DFT results

VTlCl$_{2}$F in P4/mmm, no. 123 was studied in r2SCAN+U, where its in-plane (ab) electron effective mass equals 0.38 m₀ and its m$_{e}$* along c equals 0.23 m₀. anatase-type ZrO$_{2}$ was studied in r2SCAN, where its in-plane (ab) electron effective mass equals 0.49 m₀ and its m$_{e}$* along c equals 2.4 m₀. Within r2SCAN+U, Ti$_{2}$KF$_{7}$ in P2/m, no. 10 is found to have an electron m* (∥ b) of 2.6 m₀, an effective mass of electrons at an angle of 13° to the crystallographic c axis of 8.2 m₀ and a conduction-band effective mass 13° off the bc-plane normal of 15 m₀. Sn$_{2}$K$_{2}$Ge$_{2}$O$_{7}$ in P-3m1, no. 164 was studied in r2SCAN, where its in-plane (ab) electron effective mass equals 0.48 m₀ and its m$_{e}$* along c equals 1.1 m₀. C12H20O4 in P21 was studied in r2SCAN+rVV10, where its electron m* (∥ b) equals 1.2 m₀, its m$_{e}$* at 3° from a equals 2.0 m₀ and its conduction-band effective mass at 3° from the normal to the (001) plane equals 24 m₀. FeNiZnF$_{6}$ in P4$_{2}$nm, no. 102 was studied in r2SCAN+U, where its in-plane (ab) electron effective mass equals 0.52 m₀ and its m$_{e}$* along c equals 0.47 m₀. HoSeO$_{3}$F in P2$_{1}$/c, no. 14 was studied in r2SCAN, where its conduction-band effective mass 7° off the bc-plane normal equals 1.0 m₀, its electron m* (∥ b) equals 1.7 m₀ and its effective mass of electrons at an angle of 7° to the crystallographic c axis equals 3.9 m₀. Rb8OBr3Cl3 in R-3m was studied in r2SCAN+rVV10, where its in-plane (ab) electron effective mass equals 0.52 m₀ and its m$_{e}$* along c equals 0.54 m₀. PaCrBa$_{2}$S$_{6}$ in P2$_{1}$/c, no. 14 was studied in r2SCAN, where its electron m* (∥ b) equals 5.1 m₀, its conduction-band effective mass 9° off the bc-plane normal equals 15 m₀ and its effective mass of electrons at an angle of 9° to the crystallographic c axis equals 17 m₀. Within r2SCAN, Au$_{3}$AsS$_{3}$ in R3c, no. 161 is found to have an in-plane (ab) electron effective mass of 0.46 m₀ and a m$_{e}$* along c of 0.34 m₀. Within r2SCAN+U, Mn2PaNbO8 in P1 is found to have an effective electron mass at 23° to the b* axis of 1.7 m₀, a m$_{e}$* at 11° from a of 2.4 m₀ and an electron effective mass m$_{e}$* at 11° to [1−11] of 8.7 m₀. Within r2SCAN, WZnCa$_{2}$N$_{4}$ in Pmn2$_{1}$, no. 31 is found to have a m$_{e}$* along c of 1.3 m₀, an electron effective mass m$_{e}$* along the a direction of 2.2 m₀ and an electron m* (∥ b) of 3.0 m₀.